PBE predicts that TaInS2 (P-6m2) has a cell volume (4 atoms) of 86.41 Å³ and a volume per atom of 21.60 Å³. rev-vdW-DF2 gives La2GeI2 (R-3m) a unit cell volume (hexagonal axes, 15 atoms) of 556.3 Å³ and a volume per atom of 37.09 Å³. HSE06 predicts that monoclinic Ga2ZnMg2BaGe2O10F2 (C2) has a volume of the unit cell (Z = 2) of 532.0 Å³. HSE06 gives TlMnSbI6 (P312) a unit cell volume of 393.8 Å³ and a number of formula units Z of 1. PBE predicts that trigonal Co-Pt-Cu compound CoPtCu (P3m1) has a cell volume V of 39.53 Å³ and a number of formula units Z of 1. PBEsol gives trigonal ZrGeSi2O8 (P3m1) a conventional cell volume (Z = 1) of 249.7 Å³. r²SCAN0 predicts that monoclinic SiO2 (C2/m) has a volume of the conventional unit cell of 143.6 Å³, a number of atoms in the cell of 18 and a volume per atom of 7.980 Å³. r²SCAN+rVV10 gives tetragonal CsBrF (I4/mmm) a unit-cell volume (Z = 4) of 357.2 Å³.